Formula; Space group; Method; Result
NaZrAl4; Pm; GGA-PBEsol; "unit cell volume 113.8 Å³; number of formula units Z 1; volume per atom 18.97 Å³"
monoclinic In8SnPb; C2/m; SG4; unit cell volume (Z = 2) 519.8 Å³
monoclinic Hf2Ti2Ni4SiGe3; Cm; r²SCAN; "unit cell volume (24 atoms) 370.6 Å³; volume per atom 15.44 Å³"
Na2NiBeGa4As3; R3m; r²SCAN; "unit cell volume (hexagonal axes) 636.6 Å³; number of atoms in the cell 33"
tetragonal BaLuPt; P4/nmm; r2SCAN+rVV10; "unit cell volume (Z = 2) 176.8 Å³; volume per atom 29.47 Å³"
zincblende GaAs; F-43m; PET-OMat-S+D3(BJ) (machine-learned potential); "unit cell volume 183.7 Å³; number of formula units Z 4; volume per atom 22.97 Å³"
triclinic CdAgGaSe2S; P1; GGA-PBEsol; unit cell volume (12 atoms) 293.3 Å³
Cd6MgSe3Te4; R3m; HSE; "unit cell volume (hexagonal axes) 1355 Å³; number of atoms in the cell 42; volume per atom 32.25 Å³"
orthorhombic SnHfSi2O8; Cmmm; GGA-PBEsol; "unit cell volume 240.7 Å³; number of formula units Z 2"
chalcopyrite AgInSe2; -; GGA-PBE; unit cell volume (Z = 4) 461.5 Å³
monoclinic Ca2CrNbO6; P21/c; GGA-PBEsol; unit cell volume (Z = 2) 224.8 Å³
tetragonal SrMgPt2Sn; I-4m2; optB88-vdW; unit cell volume (Z = 2) 225.6 Å³
Sc2SiTe; R-3m; HSE; "unit cell volume (hexagonal axes, 12 atoms) 275.8 Å³; volume per atom 22.98 Å³"
rhombohedral Ta2O3; R-3; r²SCAN; unit cell volume (hexagonal axes, 60 atoms) 820.5 Å³
tetragonal Cd2Hg2ZnSe5; I-4m2; PET-OMAD-S (machine-learned potential); unit cell volume (20 atoms) 543.4 Å³
orthorhombic GaAlN2; Pmc21; GGA-PBE; "unit cell volume 89.68 Å³; number of atoms in the cell 8"